Computed values

r2SCAN+D3(BJ) run on monoclinic N (nitrogen) (C2/m) (remark: doubtful: two programs disagree under rev-vdW-DF2) finished: volume of the unit cell (4 atoms) = 77.82 Å³, volume per atom = 19.45 Å³
GGA-PBEsol run on cubic Na₃TeF (Pm3̄m) finished: volume of the unit cell (5 atoms) = 101.8 Å³
r2SCAN meta-GGA run on tetragonal VZrP (P4/nmm) finished: cell volume (6 atoms) = 92.16 Å³
WC run on orthorhombic Li₂K₂TeS (Imma) finished: cell volume = 616.4 Å³, number of formula units Z = 4
r2SCAN meta-GGA run on tetragonal Cd₂NiBa₆ (I4/m) finished: conventional cell volume (36 atoms) = 1612 Å³
r2SCAN meta-GGA run on KPd6B2 (P-31m) finished: volume of the conventional unit cell (9 atoms) = 177.0 Å³
optB88-vdW run on monoclinic SnSiO₄ (Cc) finished: unit cell volume (24 atoms) = 386.6 Å³
PET-OMat-S (machine-learned potential) run on Mg2LaZn2 (Fmmm) finished: cell volume = 463.2 Å³, number of atoms in the cell = 20
PET-MAD-S 1.6 (machine-learned potential) run on orthorhombic Ir₂MoHf₃ (Cmmm) finished: unit cell volume = 210.2 Å³, number of formula units Z = 2
SevenNet-l3i5 (machine-learned potential) run on orthorhombic Pd₃Ti₃Ge₂Si (Imm2) finished: volume of the unit cell (18 atoms) = 314.8 Å³
GGA-PBEsol run on monoclinic Pt₂Au (C2/m) finished: conventional cell volume = 189.0 Å³, number of atoms in the cell = 12
OFR2 run on HfAuGeSi (P4/nmm) finished: volume of the unit cell (Z = 2) = 136.4 Å³
PET-OMat-S (machine-learned potential) run on Lu8AsP3Sb4 (I4/mmm) finished: conventional cell volume (32 atoms) = 804.7 Å³, volume per atom = 25.15 Å³
GGA-PBE run on KO3 (I4/mcm) finished: cell volume V = 559.1 Å³, number of atoms in the cell = 32
HSE06 hybrid DFT run on KSbO3 (R-3) finished: unit cell volume (hexagonal axes, Z = 6) = 462.9 Å³
PET-MAD-S 1.6 (machine-learned potential) run on rhombohedral IrF₃ (iridium trifluoride) (R3̄c) finished: conventional cell volume (hexagonal axes) = 289.9 Å³, number of formula units Z = 6
r2SCAN meta-GGA run on tetragonal Nb₂ScGe₂ (P4/mbm) finished: cell volume V = 173.4 Å³, number of formula units Z = 2
r2SCAN meta-GGA run on tetragonal AlZn₃Zr₁₂ (P4/mmm) finished: volume of the unit cell = 329.6 Å³, number of atoms in the cell = 16
SevenNet-l3i5 (machine-learned potential) run on orthorhombic Hf₂C (Pnma) finished: conventional cell volume = 196.7 Å³, number of atoms in the cell = 12
r2SCAN+rVV10 run on triclinic Ca₅P₈ (P1̄) finished: unit cell volume = 289.1 Å³, number of formula units Z = 1
r2SCAN+rVV10 run on Ca3Sc8In3S16 (P63/mmc) finished: unit-cell volume (Z = 2) = 1333 Å³, volume per atom = 22.21 Å³
GGA-PBE run on zinc-blende tantalum monocarbide finished: volume of the unit cell = 112.7 Å³, number of atoms in the cell = 8, volume per atom = 14.08 Å³
r2SCAN+SOC run on monoclinic Zn₂Au₂Pd₅ (C2/m) finished: unit cell volume = 271.8 Å³, number of atoms in the cell = 18, volume per atom = 15.10 Å³
B1WC run on Ga2AlBSb4 (P-42m) finished: unit cell volume (8 atoms) = 203.2 Å³, volume per atom = 25.40 Å³